Computed values

At the r2SCAN level, LaIr3Cu2 (No. 191) (remark: metallic, and in good metals electrons carry most of the heat) shows an electronic thermal conductivity by Wiedemann Franz at 300 K of 17 W/(m K), a bulk over shear modulus of 2.44, a longitudinal sound speed of 4.62 km/s, a transverse sound speed of 2.38 km/s, a mean sound speed of 2.66 km/s, a Debye temperature of 310 K and a minimum lattice thermal conductivity of 0.80 W/(m K).
According to r2SCAN, YbTaO4 (C2/c) has a bulk modulus of 169 GPa.
According to r2SCAN, the (211) surface of Ni2B (I4/mcm) (remark: on (211), next to Ni) has a barrier to splitting gaseous CH4 in r2SCAN of 0.62 eV, a barrier to splitting adsorbed CH4 in r2SCAN of 0.76 eV, a transition-state energy for splitting CH4 in r2SCAN of 0.62 eV and an energy of CH4's fragments side by side in r2SCAN of 0.14 eV.
At the r2SCAN level, Pt2GaSi (No. 123) shows a volume of 14.6 Å³ per atom.
At the r2SCAN level, Zr2CoPd (No. 38) shows a volume of 17.8 Å³ per atom.
At the r2SCAN+rVV10 level, Rb2CeCl4F2 (No. 12) shows an electrons per atom (filled shells, Rb 4p) of 6.0, a band centre from the valence band top (filled shells, Rb 4p) of -8.21 eV, an electrons per atom (filled shells, Ce 5d) of 1.4, a band centre from the valence band top (filled shells, Ce 5d) of -2.32 eV, an electrons per atom (filled shells, Ce 4f) of 0.9 and a band centre from the valence band top (filled shells, Ce 4f) of -1.38 eV.
At the r2SCAN level, CoSn2 (I4/mcm) (-1.2% uniaxial strain along [100]) shows a lowest optical phonon at the zone centre (negative if imaginary) of 99.43 cm⁻¹.
At the r2SCAN level, Ba3Sr3Se2Te4 (No. 5) shows a mean electronic relative permittivity of 5.143 and a long-wavelength refractive index (mean over directions) of 2.268.
At the r2SCAN+rVV10 with HSE06 band edges level, WTeS/TiNBr bilayer (remark: this method failed a lab check: barrier for holes) shows a hole barrier from the lower sheet into the upper of -0.914 eV.
According to r2SCAN, Ti3AuC (No. 63) has an interband ε2 (0.5 eV) of 54, an interband ε2 (0.75 eV) of 43, an interband ε2 (1 eV) of 37, an interband ε2 (1.25 eV) of 30, an interband ε2 (1.5 eV) of 27 and an interband ε2 (2 eV) of 18.
According to r2SCAN, YSnGe (No. 194) (remark: doubtful) has a density of states within about 0.2 eV of the Fermi level of 0.484 states/eV per atom.
According to r2SCAN, InHf6N4 (No. 63) has a net magnetic moment of 0.00 μB per atom.
According to MACE-MPA-0 (machine-learned potential), Fe2Pd8Co (No. 12) has a shear modulus (Hill average) of 62.56 GPa, a Young's modulus (Hill average) of 166.6 GPa, a Poisson's ratio (Hill average) of 0.331, a longitudinal speed of sound in a polycrystal of 4.846 km/s, a transverse speed of sound in a polycrystal of 2.435 km/s and an elastic Debye temperature of 332.5 K.
According to r2SCAN, Zr8C3ON4 (No. 166) has a mean Bader charge (Zr) of 1.98 e, a mean Bader charge (C) of -2.19 e, a mean Bader charge (O) of -1.51 e and a mean Bader charge (N) of -1.94 e.
At the r2SCAN level, Au4GaSb (No. 2) shows a permittivity at 633 nm (ε1) of -23 and a permittivity at 633 nm (ε2) of 23.
At the r2SCAN+U level, RbLuNiO3 (No. 63) shows a distance to the next valence band of its spin of 0.13 eV.
At the r2SCAN level, YTi2Ru3 (P4/mmm) shows an absorption of a small sphere in water (400 to 700 nm) of 8.4 μm²/μm³ and an absorption of a small sphere in water (700 to 1350 nm) of 4.0 μm²/μm³.
According to r2SCAN + spin-orbit coupling, electrons in Ag2MgGeS4 (I-4) has a highest power factor over relaxation time (300 K) of 2.1 ×10¹⁰ W/(m K² s), a highest power factor over relaxation time (600 K) of 8.8 ×10¹⁰ W/(m K² s) and a highest power factor over relaxation time (900 K) of 18 ×10¹⁰ W/(m K² s).
At the r2SCAN level, La2VPt3Ge4 (No. 115) shows a resistivity times mean free path along worst axis of 175 ×10⁻¹⁶ Ω m².
According to r2SCAN+rVV10 with HSE06 band edges, interstitial H in monoclinic GaTe (C2/m) has an emission width at 300 K (hole capture at charge 0) of 0.24 eV.
According to r2SCAN, Na2Tl2PdO6 (C2/m) has a field gradient Vzz (Na) of -1.29 ×10²¹ V/m², a field gradient's asymmetry (Na) of 0.19, a quadrupole coupling size (Na) of 3.24 MHz, a highest NQR line (Na) of 1.63 MHz, a field gradient Vzz (Tl) of 19.6 ×10²¹ V/m² and a field gradient's asymmetry (Tl) of 0.19.
At the r2SCAN + spin-orbit coupling level, Mn2FeCo2IrAl2 (No. 115) shows an orbital moments (spins along c, Fe) of 0.057 μB and an orbital moments (spins along a, Fe) of 0.042 μB.
According to optPBE-vdW, Cs6OTeS (No. 156) has an elastic Debye temperature of 118.8 K.
According to r2SCAN+U, TlCoCl3 (No. 194) (remark: without LO-TO splitting) has a highest zone-center phonon frequency of 283 cm⁻¹.